First-principles data

formula, space group, method, result
post-spinel CaV2O4, -, r2SCAN+rVV10, unit cell volume (Z = 4) 291.5 Å³
Li2BaTiO4, "I-42m, #121", r2SCAN+SOC, unit cell volume (Z = 2) 212.6 Å³